{"compound": "Mo(110) on La-ended La2SiO5(010) (X1 oxyorthosilicate structure)", "method": "r²SCAN+rVV10", "spacing [Å]": 1.91}
{"compound": "Co(0001) bonded to GaPO4(01−12)", "method": "r²SCAN+rVV10", "spacing [Å]": 1.35}
{"compound": "Au(111) bonded to Pd2Si(0001)", "method": "r²SCAN+rVV10", "spacing [Å]": 2.02}
{"compound": "In(101) bonded to Hf-ended SrHfO3(010)", "method": "r²SCAN+rVV10", "spacing [Å]": 2.58}
{"compound": "Rh(001) bonded to Hf-ended SrHfO3(101)", "method": "r²SCAN+rVV10", "spacing [Å]": 2.03}
{"compound": "Ni(001) bonded to zinc blende-type BN(110)", "method": "r²SCAN+rVV10", "spacing [Å]": 1.73}
{"compound": "Al(001) bonded to TiN(110)", "method": "r²SCAN+rVV10", "spacing [Å]": 2.07}
{"compound": "Sb(0001) on SnO2(101) (rutile structure)", "method": "r²SCAN+rVV10", "spacing [Å]": 2.19}
{"compound": "Nb(110) bonded to Nb2O5(100)", "method": "r²SCAN+rVV10", "spacing [Å]": 1.14}
{"compound": "W(110) bonded to SrHfO3(001)", "method": "r²SCAN+rVV10", "spacing [Å]": 1.45}
{"compound": "Pt(111) bonded to Y2SiO5(−111)", "method": "r²SCAN+rVV10", "spacing [Å]": 2.10}
{"compound": "Co(0001) bonded to MgWO4(010)", "method": "r²SCAN+rVV10", "spacing [Å]": 2.09}
{"compound": "Ag(111) bonded to ScPO4(100)", "method": "r²SCAN+rVV10", "spacing [Å]": 2.38}
{"compound": "Pt(111) on HfSiO4(100) (zircon structure)", "method": "r²SCAN+rVV10", "spacing [Å]": 2.01}
{"compound": "Co(0001) bonded to SnO2(101)", "method": "r²SCAN+rVV10", "spacing [Å]": 1.49}
{"compound": "Cu(001) bonded to Sr-ended SrHfO3(101)", "method": "r²SCAN+rVV10", "spacing [Å]": 2.31}
{"compound": "Ir(111) on HfO2(100) (polar orthorhombic hafnia structure)", "method": "r²SCAN+rVV10", "spacing [Å]": 1.94}
{"compound": "CuAu(101) bonded to α-silicon nitride-type Si3N4(10−10)", "method": "r²SCAN+rVV10", "spacing [Å]": 1.92}
{"compound": "Zn(0001) bonded to SrMoO4(112)", "method": "r²SCAN+rVV10", "spacing [Å]": 1.98}
{"compound": "In(101) on CaO(001) (rock salt structure)", "method": "r²SCAN+rVV10", "spacing [Å]": 2.78}
{"compound": "Ta(110) bonded to CaZrO3(001)", "method": "r²SCAN+rVV10", "spacing [Å]": 1.99}
{"compound": "CuPd(110) bonded to ScN(001)", "method": "r²SCAN+rVV10", "spacing [Å]": 2.29}
{"compound": "Zn(0001) bonded to Sr-ended SrHfO3(101)", "method": "r²SCAN+rVV10", "spacing [Å]": 2.66}
{"compound": "Ta(110) on WC-ended W2C(110) (ζ-Fe2N structure)", "method": "r²SCAN+rVV10", "spacing [Å]": 1.51}
{"compound": "W(110) bonded to baddeleyite-type ZrO2(001)", "method": "r²SCAN+rVV10", "spacing [Å]": 1.42}
{"compound": "Pd(111) bonded to ZrSi(210)", "method": "r²SCAN+rVV10", "spacing [Å]": 1.75}
{"compound": "Ca(001) bonded to ScN(001)", "method": "r²SCAN+rVV10", "spacing [Å]": 2.44}
{"compound": "NiAl(110) bonded to baddeleyite-type HfO2(−111)", "method": "r²SCAN+rVV10", "spacing [Å]": 1.63}
{"compound": "Cu(001) bonded to CeO2(111)", "method": "r²SCAN+rVV10", "spacing [Å]": 1.66}
{"compound": "Au(111) on TiO2-ended SrTiO3(001) (cubic perovskite structure)", "method": "r²SCAN+rVV10", "spacing [Å]": 2.54}
{"compound": "Bi(0001) bonded to ZnF2(100)", "method": "r²SCAN+rVV10", "spacing [Å]": 2.70}
{"compound": "Pt(111) on YAlO3(100) (orthorhombic perovskite structure)", "method": "r²SCAN+rVV10", "spacing [Å]": 2.04}